First-principles data

crystal	space group	functional	remark	result
W2Cr7Os3C8	P-6m2, hexagonal	r2SCAN	-	total magnetic moment 0.00 μB per formula unit
TiVB2C	R-3m, rhombohedral	r2SCAN	-	magnetic moment 0.00 μB/formula unit
Sn7GeSe16	R-3m, rhombohedral	r2SCAN	-	magnetic moment 0.00 μB/formula unit
C14H22Cl4N2NiO10	P-1, triclinic	r2SCAN+rVV10	-	total magnetic moment 2.00 μB per formula unit
Ca2Lu3N4	P-3m1, trigonal	r2SCAN	-	magnetic moment per formula unit 0.00 μB
Na3VGe2O7	P63/mmc	PBE+U	another spin order may be lower	total magnetic moment 2.00 μB per formula unit
Na2Ba3Pd	Cmmm	r2SCAN	-	net magnetic moment 0.00 μB per formula unit
FeCoF6	R-3, rhombohedral	HISS	-	magnetic moment 1.00 μB per formula unit
Cs2KMn2Cl7	I4/mmm, tetragonal	r2SCAN+U+rVV10	-	total magnetic moment 0.00 μB/formula unit
ferric arsenate	C2221, orthorhombic	r2SCAN+U	-	total spin moment 0.00 μB/formula unit
W11Mo5	Pm	r2SCAN	-	total spin moment 0.00 μB/formula unit
LiMgFeF6	P-31c, trigonal	r2SCAN	-	total spin moment 0.00 μB/formula unit
Cs2Ca2(SO4)3	P213, cubic	r2SCAN	-	magnetic moment per formula unit 0.00 μB
Fe2Mo3O8	P63mc	r2SCAN+U	-	magnetic moment 0.00 μB per formula unit
LiSbS2	Pnma, orthorhombic	r2SCAN+D4	-	net magnetic moment per formula unit 0.00 μB
FePtNi2N	P4/mmm	PBEsol	not the ground state	net moment 0.00 μB/formula unit
RuCo4Ni	Amm2, orthorhombic	vdW-DF2	another spin order may be lower	total spin moment per formula unit 6.12 μB
C4H16Cl4CuN6	C2/c, monoclinic	r2SCAN+rVV10	-	total spin moment 0.00 μB/formula unit
BaMgVF6	P21, monoclinic	r2SCAN+U	-	total magnetic moment 0.00 μB/formula unit
ScMg2Ni7B2	R-3m, rhombohedral	r2SCAN	-	net moment per formula unit 0.00 μB
FeBiO3	Pm-3m, cubic	r2SCAN	another spin order may be lower	total magnetic moment per formula unit 4.03 μB
LiAu7Al2	I4/mmm, tetragonal	r2SCAN	-	magnetic moment per formula unit 0.00 μB
Ni7Cu	Fm-3m, cubic	r2SCAN	-	total spin moment 4.68 μB/formula unit
Fe3C	Pnma	r2SCAN	-	magnetic moment 6.38 μB/formula unit
ZnWSiN4	Pc, monoclinic	r2SCAN	-	magnetic moment per formula unit 0.00 μB
CaMnAsH	P4/nmm	r2SCAN	other calculations of this phase find no net moment	magnetic moment 2.28 μB per formula unit
LiCaAlN2	P21/c, monoclinic	r2SCAN	-	magnetic moment per formula unit 0.00 μB
Mn2FePtPd8	Cm, monoclinic	r2SCAN+rVV10	another spin order may be lower	total spin moment 14.38 μB/formula unit
HfTaSe4	P3m1	r2SCAN	the magnetic order is undecided	net magnetic moment 0.80 μB per formula unit
hexagonal perovskite Ba3DyRu2O9	-	r2SCAN	4f moments left out	total spin moment 0.00 μB/formula unit
BrCl3	P21	HSE06+D3	-	magnetic moment 0.00 μB per formula unit
nickel titanate	R3c, rhombohedral	r2SCAN	-	total spin moment per formula unit 0.00 μB